Simulation summary

We ran DFT (r2SCAN) on MgPdIn₅ in P4/mmm and found that its energy of formation is -0.2 eV/atom. We ran DFT (r2SCAN) on Sc₂Pt₂Pd₂ZnCd in P4̄m2 ((2,2) superlattice) and found that its energy of formation is -0.9 eV/atom.